formula  space group  system  functional  result
monoclinic germanium(IV) sulfate  No. 15  T = 300 K  r2SCAN+rVV10  lattice thermal conductivity 2.9 W/(m K); isotopically pure lattice thermal conductivity 2.9 W/(m K); lattice thermal conductivity in 100 nm grains 2.3 W/(m K); lattice thermal diffusivity 1.4 mm²/s; isochoric heat capacity 2.00 MJ/(m³ K); heat capacity weighted anharmonic linewidth percent of frequency 2.8
hexagonal Zn3Rh2Ca  No. 191  -  r²SCAN  volume 16.9 Å³ per atom